Simulation summary

## Ta₉VO₂₅ in #82, v_Ta defect, Wyckoff site 8g, x = 0.12, y = 0.68, z = 1.0
r2SCAN with HSE06 band edges results
remark: further charges may be stable
number of unpaired electrons per defect of charge +2: 1
number of unpaired electrons per defect of charge -1: 2
number of unpaired electrons per defect of charge -5: 0.00

## Tb₃CuSnS₇ in #173, F_S defect, multiplicity 6, Wyckoff letter c, fractional position 0.12, 0.26, 0.58
r2SCAN with HSE06 band edges results
number of unpaired electrons per defect of charge +1: 0.00
number of unpaired electrons per defect of charge 0: 1
number of unpaired electrons per defect of charge -1: 0.00

## Al₄SnSe₇ in #7, N_Se defect, Wyckoff position 2a (0.21, 0.24, 0.93)
r2SCAN+rVV10 with HSE06 band edges results
remark: further charges may be stable
number of unpaired electrons per defect of charge 0: 1
number of unpaired electrons per defect of charge -1: 0.00

## Li₄SeO₅ in #15, Cl_O defect, Wyckoff position 8f (0.18, 0.33, 0.66)
r2SCAN with HSE06 band edges results
number of unpaired electrons per defect of charge +1: 0.00
number of unpaired electrons per defect of charge 0: 1
number of unpaired electrons per defect of charge -1: 0.00

## MgZnSe2 in Cm, Se vacancy, site 2a at 0.93 0 0.32
r2SCAN+rVV10 with HSE06 band edges results
number of unpaired electrons per defect of charge +2: 0.00
number of unpaired electrons per defect of charge 0: 0.00
number of unpaired electrons per defect of charge -1: 1
number of unpaired electrons per defect of charge -2: 0.00

## Zr(PO₄)F in #15, Nb_Zr defect
r2SCAN with HSE06 band edges results
number of unpaired electrons per defect of charge +1: 0.00
number of unpaired electrons per defect of charge 0: 1
number of unpaired electrons per defect of charge -1: 2

## Cs₃LiTi₇O₁₆ in #1, Li_Ti defect, Wyckoff position 1a (0.2, 0.1, 0.62)
r2SCAN with HSE06 band edges results
number of unpaired electrons per defect of charge 0: 1
number of unpaired electrons per defect of charge -1: 0.00
number of unpaired electrons per defect of charge -3: 0.00

## Ti₂Ni₂GaSb in #122, V_Sb defect
r2SCAN with HSE06 band edges results
remark: further charges may be stable
number of unpaired electrons per defect of charge +1: 0.00
number of unpaired electrons per defect of charge 0: 1